{"compound": "Mg3ZnO4", "space_group": "Pm-3m", "method": "revPBE+D3(BJ)", "unit cell volume [Å³]": 76.47, "number of atoms in the cell": 8}
{"compound": "rock-salt MnN", "space_group": "#225", "method": "r²SCAN+rVV10", "cell volume [Å³]": 72.80, "number of formula units Z": 4}
{"compound": "Tl6TaNbO8", "space_group": "#38", "method": "PBE", "volume of the unit cell [Å³]": 683.7, "number of formula units Z": 2, "volume per atom [Å³]": 21.36}
{"compound": "LuAg2", "space_group": "#139", "method": "BEEF-vdW", "volume of the unit cell [Å³]": 127.9, "number of formula units Z": 2}
{"compound": "YO2", "space_group": "#12", "method": "MACE-MPA-0 (machine-learned potential)", "volume of the unit cell [Å³]": 159.2, "number of atoms in the cell": 12}
{"compound": "VPd2Zn", "space_group": "#123", "method": "WC", "cell volume V [Å³]": 55.00, "number of atoms in the cell": 4, "volume per atom [Å³]": 13.75}
{"compound": "Pt5Ag", "space_group": "#65", "method": "MACE-MPA-0 (machine-learned potential)", "volume of the unit cell [Å³]": 190.0, "number of atoms in the cell": 12}
{"compound": "BaBiSbO6", "space_group": "#149", "method": "PBEsol", "conventional cell volume (Z = 1) [Å³]": 148.8}
{"compound": "SnSiO4", "space_group": "#187", "method": "SevenNet-l3i5+D3(BJ) (machine-learned potential)", "unit cell volume [Å³]": 271.8, "number of formula units Z": 2, "volume per atom [Å³]": 22.65}
{"compound": "CuCd2GaS4", "space_group": "#8", "method": "r2SCAN", "conventional cell volume (16 atoms) [Å³]": 362.1}
{"compound": "AgCuAl3", "space_group": "#107", "method": "r²SCAN+D4", "volume of the conventional unit cell (Z = 2) [Å³]": 149.1}
{"compound": "BaS2O7", "space_group": "#2", "method": "PBE", "unit-cell volume [Å³]": 431.6, "number of atoms in the cell": 20}
{"compound": "Na2La2SbCl5", "space_group": "#139", "method": "PBEsol+D3(BJ)", "cell volume (20 atoms) [Å³]": 627.1, "volume per atom [Å³]": 31.35}
{"compound": "CaMg4Nd", "space_group": "#216", "method": "PBEsol", "remark": "not the ground state", "volume of the unit cell [Å³]": 656.5, "number of formula units Z": 4, "volume per atom [Å³]": 27.35}
{"compound": "Cu3S2F2", "space_group": "P21/c", "method": "r2SCAN", "volume of the unit cell (Z = 2) [Å³]": 216.9}
{"compound": "ScRhCu2", "space_group": "P4/mmm", "method": "TM", "volume of the unit cell [Å³]": 55.51, "number of formula units Z": 1, "volume per atom [Å³]": 13.88}